Computed values

Q: What does r²SCAN give for Ti (Im-3m)?
A: The cell volume is 35.76 Å³ and the number of atoms in the cell is 2.

Q: What does rev-vdW-DF2 give for WSSe (Imm2)?
A: The cell volume is 470.0 Å³ and the number of formula units Z is 8.

Q: What does r²SCAN give for Ti2Si3C5 (R3m)?
A: The volume of the unit cell (hexagonal axes) is 342.0 Å³ and the number of atoms in the cell is 30.

Q: What does HSEsol give for TaPdRhAl (I4/mmm)?
A: The volume of the unit cell is 228.3 Å³ and the number of atoms in the cell is 16.

Q: What does MS1 give for Nb6MoSn (Pm-3)?
A: The volume of the unit cell is 143.1 Å³, the number of atoms in the cell is 8 and the volume per atom is 17.89 Å³.

Q: What does r²SCAN give for Y2Fe4Si3Ge (Amm2)?
A: The volume of the unit cell is 299.8 Å³ and the number of formula units Z is 2.

Task: estimate the MACE-MPA-0 (machine-learned potential) result for HfTiCo3GeSi3 (Pm) (remark: doubtful: it relaxed to a cell whose proportions differ from the given one's by over 8%).
Answer: volume of the unit cell 122.7 Å³ and number of formula units Z 1

Task: estimate the HSE result for Li5CdO3 (P21/m).
Answer: volume of the unit cell (Z = 4) 348.5 Å³

Task: estimate the r²SCAN result for TiFeSi2 (Pbam).
Answer: unit cell volume 614.4 Å³ and number of formula units Z 12

Q: What does GGA-PBEsol give for Li2Al2Se3Te (C2)?
A: The cell volume is 390.4 Å³, the number of formula units Z is 2 and the volume per atom is 24.40 Å³.

Task: estimate the HSE06+D3 result for Sn2PtSe6 (C2/m).
Answer: unit-cell volume 447.8 Å³ and number of formula units Z 2

Task: estimate the DFT-LDA result for rock-salt MgTe.
Answer: unit-cell volume 203.6 Å³, number of atoms in the cell 8 and volume per atom 25.45 Å³

Task: estimate the GGA-PBEsol result for HgTe (F-43m).
Answer: unit cell volume (8 atoms) 275.9 Å³

Q: What does r²SCAN give for La3Rh4As4 (Immm)?
A: The cell volume is 445.5 Å³, the number of formula units Z is 2 and the volume per atom is 20.25 Å³.

Q: What does GGA-PBEsol give for PbBi2ZrO6 (I-42m)?
A: The unit cell volume (Z = 2) is 314.8 Å³.

Q: What does DFT-LDA give for CuZnO2 (P3m1)?
A: The unit cell volume (Z = 1) is 44.87 Å³.